NaYbCu$_{2}$F$_{8}$ in I422, no. 97 by r2SCAN+U => magnetic moment at the Yb site -0.96 μ_B, magnetic moment at the Cu site 0.80 μ_B, magnetic moment at the F site 0.04 μ_B
K$_{3}$Ce$_{2}$VS$_{6}$ in C2/m, no. 12 by r2SCAN+rVV10 => magnetic moment at the Ce site 0.69 μ_B, magnetic moment at the V site 2.30 μ_B
NaMgCrCl$_{6}$ in P$\bar{3}$1c, no. 163 by r2SCAN+U => magnetic moment at the Cr site 2.75 μ_B
Na$_{3}$Zn$_{2}$PdO$_{6}$ in C2/m, no. 12 by r²SCAN => magnetic moment at the Zn site 0.06 μ_B, magnetic moment at the Pd site 0.14 μ_B